DFT results

Compound	Space group	Theory	DMC correction to E_coh [eV atom⁻¹]
As2Se3	#60	diffusion Monte Carlo on cohesion (with LDA's fixed nodes, against r2SCAN)	-0.03
BaAl4S7	Pmn21	diffusion Monte Carlo on cohesion (with LDA's fixed nodes, against r2SCAN)	0.05
Mg2(BO3)F	#62	diffusion Monte Carlo on cohesion (with LDA's fixed nodes, against r2SCAN+rVV10)	-0.17
BeB2C2	Pm	diffusion Monte Carlo on cohesion (with LDA's fixed nodes, against r2SCAN)	-0.16